| crystal | space group | functional | remark | result |
|---|---|---|---|---|
| tetragonal MnWCl₇ | P4₂/mmc | r2SCAN+U | - | volume of the unit cell (18 atoms) 531.4 Å³; volume per atom 29.52 Å³ |
| RbNiMn3O8 | C2/m | PBE+U | - | volume of the unit cell (Z = 2) 406.9 Å³ |
| trigonal Nb₂Sn₃S₃Se₇ | P3m1 | rev-vdW-DF2 | - | volume of the unit cell 352.3 Å³; number of formula units Z 1 |
| K5As2O4(N3)3 | P1 | LDA | - | volume of the unit cell (20 atoms) 346.4 Å³; volume per atom 17.32 Å³ |
| tetragonal ordered CsBaCl₁.₅Br₁.₅ | P4̄m2 | MACE-MPA-0 (machine-learned potential) | - | volume of the unit cell (10 atoms) 470.4 Å³ |
| 3C-silicon carbide | F4̄3m | PET-OMAD-S (machine-learned potential) | - | volume of the unit cell 82.76 Å³; number of formula units Z 4 |
| K2Pb2S3 | C2/m | r²SCAN | - | volume of the unit cell (14 atoms) 460.6 Å³ |
| rhombohedral Au₄In₃SbO₈ | R3̄m | SevenNet-0 (machine-learned potential) | - | volume of the unit cell (hexagonal axes, 48 atoms) 756.9 Å³ |
| Mo4Pd5Pt3 | C2 | r²SCAN | - | volume of the unit cell 359.3 Å³; number of atoms in the cell 24; volume per atom 14.97 Å³ |
| In2BAs2Sb | Imm2 | PET-OMat-S+D3(BJ) (machine-learned potential) | - | volume of the unit cell 293.1 Å³; number of formula units Z 2 |
| trigonal potassium chromium disulfide | P3̄m1 | GGA-PBEsol | - | volume of the unit cell (4 atoms) 79.19 Å³; volume per atom 19.80 Å³ |
| orthorhombic LiV₂Mo₄N₈ | Cmcm | GGA-PBEsol | - | volume of the unit cell (60 atoms) 565.8 Å³; volume per atom 9.430 Å³ |
| orthorhombic K₅V₁₀O₄F₁₇ | Cmmm | r2SCAN+U | - | volume of the unit cell (72 atoms) 965.5 Å³ |
| rock salt titanium monocarbide | Fm3̄m | GGA-PBEsol | - | volume of the unit cell (Z = 4) 79.13 Å³; volume per atom 9.891 Å³ |
| monoclinic Y₃LuAs₂SbBi | Pm | r²SCAN | - | volume of the unit cell 217.0 Å³; number of atoms in the cell 8 |
| triclinic InGa₂AlSb₄ | P1 | r²SCAN | - | volume of the unit cell 244.1 Å³; number of formula units Z 1 |
| MgHgS2 | R3m | r²SCAN | - | volume of the unit cell (hexagonal axes, 12 atoms) 291.5 Å³ |
| TiAl2 | I41/amd | GGA-PBEsol | - | volume of the unit cell 373.4 Å³; number of atoms in the cell 24 |
| tetragonal MgHfZrPd | P4mm | GGA-PBEsol | doubtful: it relaxed to a cell whose proportions differ from the given one's by over 8% | volume of the unit cell (Z = 1) 77.74 Å³ |
| NiPd3Co4 | C222 | r²SCAN | - | volume of the unit cell (16 atoms) 200.9 Å³ |
| tetragonal Ca₄AsSe₂Cl | I4/mmm | r²SCAN | - | volume of the unit cell (16 atoms) 418.5 Å³ |
| monoclinic Ca₂AlSn₃Ge₄ | Cm | PET-MAD-S 1.6 (machine-learned potential) | doubtful: it relaxed to a cell whose proportions differ from the given one's by over 8% | volume of the unit cell 505.1 Å³; number of atoms in the cell 20 |
| Sc2FeCo3 | P63/mmc | r²SCAN | doubtful | volume of the unit cell (Z = 2) 168.1 Å³; volume per atom 14.01 Å³ |
| orthorhombic HfTi₂O | Cmmm | LDA | - | volume of the unit cell 109.8 Å³; number of formula units Z 2 |